DFT results

1. rhombohedral K$_{4}$AsF (R$\bar{3}$m): SevenNet-0 (machine-learned potential) (remark: doubtful: it relaxed to a cell whose proportions differ from the given one's by over 8%) unit cell volume (hexagonal axes, 18 atoms) 538.2 Å³, volume per atom 29.90 Å³
2. triclinic C$_{11}$H$_{14}$O$_{3}$ (P1): r2SCAN+rVV10 unit cell volume 227.4 Å³, number of atoms in the cell 28, volume per atom 8.120 Å³
3. NaCo2S2 (Pnma): DFT (r2SCAN) unit cell volume (Z = 4) 325.0 Å³
4. rhombohedral PbMnF$_{6}$ (R$\bar{3}$m): DFT (r2SCAN) unit cell volume (hexagonal axes) 304.6 Å³, number of formula units Z 3, volume per atom 12.69 Å³
5. ScPd2Zn3 (P4mm): HSE03 unit cell volume (Z = 1) 94.47 Å³
6. stannite-type copper manganese tin sulfide: DFT-PBE unit cell volume (Z = 2) 330.6 Å³
7. orthorhombic ZnGa$_{2}$SnN$_{4}$ (Pmm2): vdW-DF2 unit cell volume (Z = 1) 110.0 Å³
8. rhombohedral La$_{6}$Pt$_{3}$Cd$_{2}$As$_{7}$ (R3m): DFT (r2SCAN) unit cell volume (hexagonal axes) 1339 Å³, number of formula units Z 3
9. La8As4P3S (R-3m): r2SCAN+rVV10 unit cell volume (hexagonal axes, 48 atoms) 1355 Å³
10. triclinic In$_{5}$SnAsP$_{2}$Te (P1): MACE-MPA-0 (machine-learned potential) unit cell volume 306.6 Å³, number of atoms in the cell 10
11. monoclinic Sn$_{2}$Si$_{3}$Ge$_{5}$ (Cm): GFN1-xTB (tight binding) unit cell volume 496.6 Å³, number of formula units Z 2, volume per atom 24.83 Å³
12. B-type thulium disilicate: DFT (r2SCAN) unit cell volume 506.4 Å³, number of atoms in the cell 44
13. cubic InCuSb (F$\bar{4}$3m): HSE12+SOC unit cell volume 268.4 Å³, number of atoms in the cell 12
14. orthorhombic Ga$_{4}$AlP$_{5}$ (Imm2): DFT-PBEsol unit cell volume 408.5 Å³, number of formula units Z 2, volume per atom 20.42 Å³
15. Ti4C (Pm-3m): OFR2 unit cell volume (Z = 1) 74.50 Å³
16. monoclinic Ta$_{2}$VS$_{6}$ (Cm): r2SCAN+rVV10 unit cell volume (18 atoms) 345.4 Å³